TaV$_5$Pt$_2$ intermetallic [P-4m2, #115] was studied in DFT (r2SCAN), where its maximum sphere-projected spin moment equals 0.92 μ_B, its average spin splitting in the highest 1 eV of occupied states equals 0.015 eV, its average spin splitting in the lowest 1 eV of unoccupied states equals 0.033 eV and its maximal spin polarization P of the charge current equals 6 %.
Within DFT (r2SCAN), MgHfCoNi intermetallic [F-43m, #216] is found to have a maximum sphere-projected spin moment of 1.39 μ_B.
La$_4$MnZn intermetallic [C2/m, #12] was studied in DFT (r2SCAN), where its maximum sphere-projected spin moment equals 4.01 μ_B.
Within DFT (r2SCAN), MnPd2Pt8 [C2/m] is found to have a maximum sphere-projected spin moment of 4.04 μ_B.
CoPt$_2$Zn intermetallic [Cmmm, #65] was studied in DFT (r2SCAN), where its maximum sphere-projected spin moment equals 2.18 μ_B.
Within DFT (r2SCAN), the yttrium aluminum antimonide Y$_6$Al$_2$Sb [Immm, #71] is found to have a maximum sphere-projected spin moment of 0.25 μ_B.
CsCrP$_2$Se$_5$S$_2$ [C2, #5] was studied in r2SCAN+rVV10, where its maximum sphere-projected spin moment equals 2.78 μ_B.
Within r2SCAN+U, Mn$_2$O$_3$Br [Pnma, #62] is found to have a maximum sphere-projected spin moment of 3.39 μ_B, an average spin splitting in the highest 1 eV of occupied states of 0.019 eV, an average spin splitting in the lowest 1 eV of unoccupied states of 0.024 eV and an energy change from the most favourable altermagnetic order to the most favourable competing order of 6.6 meV per magnetic atom.
Within DFT (r2SCAN), the thorium manganese germanide ThMn$_2$Ge$_2$ [I4/mmm, #139] is found to have a maximum sphere-projected spin moment of 3.60 μ_B. When ThMn2Ge2 (phase not stated) is measured, the ordered moment is 1.8 μB (for Mn, 80 K, approximate, common to the compound series, neutron diffraction).
Within r2SCAN+U, Mg6NiCoO8 [P4/mmm] is found to have a maximum sphere-projected spin moment of 2.58 μ_B.
the sodium barium uranium oxide NaBaUO$_4$ [I4mm, #107] was studied in r2SCAN+U, where its maximum sphere-projected spin moment equals 0.85 μ_B.
phosphosiderite (FePO$_4$·2H$_2$O) was studied in r2SCAN+U, where its maximum sphere-projected spin moment equals 4.06 μ_B, its average spin splitting in the highest 1 eV of occupied states equals 0.016 eV, its average spin splitting in the lowest 1 eV of unoccupied states equals 0.002 eV and its energy change from the most favourable altermagnetic order to the most favourable competing order equals 0.2 meV per magnetic atom.
LaFe$_2$Al$_5$ intermetallic [Immm, #71] was studied in DFT (r2SCAN), where its maximum sphere-projected spin moment equals 2.12 μ_B.
Within r2SCAN+U, the strontium manganese vanadium oxide Sr$_3$Mn$_2$VO$_9$ [P2/c, #13] is found to have a maximum sphere-projected spin moment of 2.98 μ_B.
CrMn2C [P21/m] was studied in DFT (r2SCAN), where its maximum sphere-projected spin moment equals 2.70 μ_B.
the yttrium iron germanide Y$_6$Fe$_2$Ge [Immm, #71] was studied in DFT (r2SCAN), where its maximum sphere-projected spin moment equals 2.41 μ_B.
Within r2SCAN+rVV10, MnC6N2H4Br2 [P21] is found to have a maximum sphere-projected spin moment of 4.17 μ_B and an energy change from the most favourable altermagnetic order to the most favourable competing order of -4.3 meV per magnetic atom.
Within DFT (r2SCAN), the magnesium ruthenium fluoride MgRuF$_6$ [R-3, #148] is found to have a maximum sphere-projected spin moment of 1.19 μ_B.
Sc4Co4Ga [C2/m] was studied in DFT (r2SCAN), where its maximum sphere-projected spin moment equals 1.19 μ_B.